Computed values

| compound | symmetry | theory | average plasma frequency [eV] |
|---|---|---|---|
| Ag2MgCa6 | Immm, no. 71 | r²SCAN, from the Fermi surface | 2.77 |
| Mn3Al5 | P4/mmm | r²SCAN, from the Fermi surface | 3.57 |
| HfLu3N4 | Pm-3m, no. 221 | r²SCAN, from the Fermi surface | 4.99 |
| Sc2NiS | R-3m | r²SCAN, from the Fermi surface | 3.09 |
| ZrMgLi | P4/nmm, no. 129 | r²SCAN, from the Fermi surface | 3.80 |
| Nb2AuAl3 | P63/mmc | r²SCAN, from the Fermi surface | 2.54 |
| Zn3Au2Cu | P-3m1, no. 164 | r²SCAN, from the Fermi surface | 8.78 |
| Sn2GaGe2 | I-4, no. 82 | r²SCAN+rVV10, from the Fermi surface | 4.14 |